[r2SCAN] EuLi2SiO4 (P3121), at a temperature of 300 K: lattice thermal conductivity = 3.5 W/(m·K), lattice thermal conductivity without isotope scattering = 3.5 W/(m·K), κ_lat (grain size 100 nm) = 2.5 W/(m·K), lattice thermal diffusivity (D_lat) = 1.3 mm²/s, heat capacity at constant volume (C_v) = 2.60 MJ/(m³ K), heat-capacity-weighted relative anharmonic linewidth (% of phonon frequency) = 2.1
[r2SCAN] Zr3Ni4Sb2As2 (I-42m), at 600 K: lattice thermal conductivity = 3.4 W/(m·K), lattice thermal conductivity without isotope scattering = 3.5 W/(m·K), κ_lat (grain size 100 nm) = 2.6 W/(m·K), lattice thermal diffusivity (D_lat) = 1.6 mm²/s, heat capacity at constant volume (C_v) = 2.17 MJ/(m³ K), heat-capacity-weighted relative anharmonic linewidth (% of phonon frequency) = 1.5
[r2SCAN] lanthanum orthovanadate (P21/c), at a temperature of 300 K: κ_L,a = 2.6 W/(m·K), b-axis lattice thermal conductivity = 2.1 W/(m·K), c-axis lattice thermal conductivity = 2.4 W/(m·K)
[r2SCAN+rVV10] Y2CaTe4 (Imma), at a temperature of 600 K: κ_L,a = 2.0 W/(m·K), b-axis lattice thermal conductivity = 1.4 W/(m·K), c-axis lattice thermal conductivity = 1.8 W/(m·K)
[r2SCAN+U] FeCo2F6 (P42/mnm), at a temperature of 300 K: lattice thermal conductivity = 8.2 W/(m·K), lattice thermal conductivity without isotope scattering = 8.3 W/(m·K), κ_lat (grain size 100 nm) = 6.4 W/(m·K), lattice thermal diffusivity (D_lat) = 2.7 mm²/s, heat capacity at constant volume (C_v) = 3.00 MJ/(m³ K), heat-capacity-weighted relative anharmonic linewidth (% of phonon frequency) = 2.6
[r2SCAN] ZrCuSiAs-type ZnLaAsO, at a temperature of 300 K: lattice thermal conductivity = 6.1 W/(m·K), lattice thermal conductivity without isotope scattering = 6.2 W/(m·K), κ_lat (grain size 100 nm) = 4.3 W/(m·K), lattice thermal diffusivity (D_lat) = 3.1 mm²/s, heat capacity at constant volume (C_v) = 1.99 MJ/(m³ K), heat-capacity-weighted relative anharmonic linewidth (% of phonon frequency) = 2.0
[r2SCAN] Cr3AlMn2Se8 (R-3m), at a temperature of 300 K: lattice thermal conductivity = 9.6 W/(m·K), lattice thermal conductivity without isotope scattering = 9.9 W/(m·K), κ_lat (grain size 100 nm) = 4.8 W/(m·K), lattice thermal diffusivity (D_lat) = 5.4 mm²/s, heat capacity at constant volume (C_v) = 1.78 MJ/(m³ K), heat-capacity-weighted relative anharmonic linewidth (% of phonon frequency) = 0.70
[r2SCAN+rVV10] RbKNa2S2 (P4mm), at 300 K: lattice thermal conductivity = 1.7 W/(m·K), lattice thermal conductivity without isotope scattering = 1.7 W/(m·K), κ_lat (grain size 100 nm) = 1.4 W/(m·K), lattice thermal diffusivity (D_lat) = 1.2 mm²/s, heat capacity at constant volume (C_v) = 1.50 MJ/(m³ K), heat-capacity-weighted relative anharmonic linewidth (% of phonon frequency) = 3.4